Calculated properties

r2SCAN gives tetragonal AlGa₂In [No. 123] a hyperbolic bandwidth of 0.00 eV and a mean imaginary part of the interband dielectric function from 800 to 2500 nm of 99.

r2SCAN predicts that tetragonal Ga₄CuMn₂ [No. 139] has a hyperbolic bandwidth of 0.00 eV and a mean imaginary part of the interband dielectric function from 800 to 2500 nm of 29.

r2SCAN predicts that tetragonal Ag₃Sc₂Ca [No. 123] has a hyperbolic bandwidth of 0.00 eV and a mean imaginary part of the interband dielectric function from 800 to 2500 nm of 21.

r2SCAN gives orthorhombic In₂Mg₅Sc [No. 38] a hyperbolic bandwidth of 0.00 eV and a mean imaginary part of the interband dielectric function from 800 to 2500 nm of 54.

r2SCAN predicts that orthorhombic Ag₅RhY₆ [No. 65] has a hyperbolic bandwidth of 0.00 eV and a mean imaginary part of the interband dielectric function from 800 to 2500 nm of 25.

r2SCAN predicts that tetragonal RuNbZr₂ [No. 123] has a hyperbolic bandwidth of 0.00 eV and a mean imaginary part of the interband dielectric function from 800 to 2500 nm of 43.

r2SCAN gives rhombohedral Au₂AgPtLa₄ [No. 166] a hyperbolic bandwidth of 0.00 eV and a mean imaginary part of the interband dielectric function from 800 to 2500 nm of 26.

r2SCAN+rVV10 predicts that GaSbS [Cmc21] has a hyperbolic bandwidth of 2.31 eV and a mean imaginary part of the interband dielectric function from 800 to 2500 nm of 8.1.

r2SCAN predicts that orthorhombic NiPd₂Si [No. 63] has a hyperbolic bandwidth of 0.00 eV and a mean imaginary part of the interband dielectric function from 800 to 2500 nm of 34.

r2SCAN gives Au5In2Ge2 [C2/m] a hyperbolic bandwidth of 0.00 eV and a mean imaginary part of the interband dielectric function from 800 to 2500 nm of 59.

r2SCAN gives tetragonal Sn₃ZnMg₄ [No. 123] a hyperbolic bandwidth of 0.00 eV and a mean imaginary part of the interband dielectric function from 800 to 2500 nm of 36.

r2SCAN predicts that Sc2Mg [I4/mmm] has a hyperbolic bandwidth of 0.00 eV and a mean imaginary part of the interband dielectric function from 800 to 2500 nm of 32.

r2SCAN predicts that monoclinic Al₂Ga₅Zn₄ [No. 12] has a hyperbolic bandwidth of 0.00 eV and a mean imaginary part of the interband dielectric function from 800 to 2500 nm of 87.

r2SCAN gives monoclinic Sn₂GaAu₄Sb [No. 10] a hyperbolic bandwidth of 0.00 eV and a mean imaginary part of the interband dielectric function from 800 to 2500 nm of 39.

r2SCAN predicts that orthorhombic Al₄AgSr [No. 63] has a hyperbolic bandwidth of 0.00 eV and a mean imaginary part of the interband dielectric function from 800 to 2500 nm of 48.

r2SCAN gives VW2 [Fmmm] a hyperbolic bandwidth of 0.00 eV and a mean imaginary part of the interband dielectric function from 800 to 2500 nm of 33.

r2SCAN gives hexagonal CdPdGd [No. 189] a hyperbolic bandwidth of 0.00 eV and a mean imaginary part of the interband dielectric function from 800 to 2500 nm of 38.

r2SCAN gives orthorhombic Ag₄CaGe₂ [No. 65] a hyperbolic bandwidth of 0.00 eV and a mean imaginary part of the interband dielectric function from 800 to 2500 nm of 22.

r2SCAN predicts that tetragonal Pd₅Ca₂P₂ [No. 123] has a hyperbolic bandwidth of 0.00 eV and a mean imaginary part of the interband dielectric function from 800 to 2500 nm of 36.

r2SCAN gives V12RhSi3 [Pmmm] a hyperbolic bandwidth of 0.00 eV and a mean imaginary part of the interband dielectric function from 800 to 2500 nm of 65.

r2SCAN predicts that orthorhombic PtPd₂Rh₂ [No. 63] has a hyperbolic bandwidth of 0.00 eV and a mean imaginary part of the interband dielectric function from 800 to 2500 nm of 88.

r2SCAN predicts that monoclinic Ir₃Te₄Se₂ [No. 12] has a hyperbolic bandwidth of 0.12 eV and a mean imaginary part of the interband dielectric function from 800 to 2500 nm of 13.

r2SCAN predicts that tetragonal Zn₄La₃Ca [No. 123] has a hyperbolic bandwidth of 0.00 eV and a mean imaginary part of the interband dielectric function from 800 to 2500 nm of 37.

r2SCAN+rVV10 gives monoclinic Bi₅Ga₂In₅ [No. 12] a hyperbolic bandwidth of 0.00 eV and a mean imaginary part of the interband dielectric function from 800 to 2500 nm of 75.